Computed values

According to r2SCAN meta-GGA, K2PdC4N4 [P2_1/c] has a shear modulus of 4.6 GPa, a Young's modulus of 12.4 GPa, a lateral contraction ratio ν of 0.36, a density of 2.15 g/cm3, a bulk modulus of elasticity of 12.3 GPa and a universal anisotropy index (5G_V/G_R + K_V/K_R − 6) of 1.5.
At the MS2 level, CuTi3 [Pm-3n] (remark: doubtful: it includes the strain energy of another functional's geometry) shows a formation energy per atom of 0.0 eV/atom.
According to r2SCAN meta-GGA, TaSmO4 [Cmc2_1] has a high-frequency dielectric constant of 4.59, a frequency of the lowest-lying optical mode of 61 1/cm, a top of the phonon spectrum at Γ with the LO–TO correction applied of 882 1/cm, a maximum principal refractive index n_max of 2.18 and a largest principal value of Z*(Ta) of 7.76 e.
According to the study of doping limits (r2SCAN+rVV10, against HSE06's band edges), InHgCuTe3 [Cm] has an n-type doping limit below the conduction band minimum of 0.13 eV and a p-type doping limit above the VBM of -0.05 eV.
According to r2SCAN meta-GGA, Mg3Ni4As4 [Immm] has an absorptive part of the interband relative permittivity at 3 eV of 14 and an absorptive part of the interband relative permittivity at 5 eV of 10.
At the r2SCAN meta-GGA level, Ag3Mg9Sr [C2/m] shows a width of the photon-energy range with hyperbolic dispersion of 0.00 eV and an average imaginary part of the interband relative permittivity (800–2500 nm) of 46.
At the r2SCAN meta-GGA level, L12 Al3Ti(110) surface [Pm-3m] (terminated by a half-occupied layer of TiAl, with 2 Al beneath) shows an outward displacement of the outermost Ti atoms relative to the slab centre of -0.22 Å and an outward displacement of the outermost Al atoms relative to the slab centre of 0.03 Å.
At the r2SCAN+rVV10 level, amorphous Si75Ca25 oxynitride with 51% N (remark: a learned potential made the glass) shows a density of 2.80 g/cm3.
At the r2SCAN meta-GGA level, a film of Tc3Os on a-Al2O3 (remark: a learned potential made the glass) shows a Φ_m,vac (separated metal slab) of 4.247 eV and an ideal work of separation with unrelaxed surfaces of 2.107 J m-2.
According to r2SCAN meta-GGA, Cd2AgTeO6 [P1] has an Ag-projected spin moment magnitude from a calculation with spin-orbit coupling of 0.43 μ_B.
At the HSE06 + spin-orbit coupling level, free carriers (electrons) in L12 PbPt3 [Pm-3m] shows a maximum PF/τ at 300 K of 5.1 ×10¹⁰ W/(m K² s), a maximum PF/τ at 600 K of 13 ×10¹⁰ W/(m K² s) and a maximum PF/τ at 900 K of 18 ×10¹⁰ W/(m K² s).
At the r2SCAN meta-GGA level, RbSF5 [Pnma] shows a square root of the per-axis mean-square displacement (MSD) of Rb at 298 K of 0.196 Å, a square root of the per-axis mean-square displacement (MSD) of S at 298 K of 0.171 Å and a square root of the per-axis mean-square displacement (MSD) of F at 298 K of 0.217 Å.
At the r2SCAN meta-GGA level, SnFe3Ti2 [P6_3/mmc] shows a compression modulus of 124 GPa.
At the r2SCAN+rVV10 level, InBi3O6 [Ia-3] shows a net spin moment of 0.0 μB/atom.
According to r2SCAN meta-GGA, Sn2AuIrLa [P2_1/m] has a volume of 23 Å³ per atom.
At the r2SCAN meta-GGA level, Sr4RhTi3O12 [C2/m] (remark: has imaginary modes) shows a lowest phonon frequency ω_min (imaginary shown as negative) of -363 1/cm.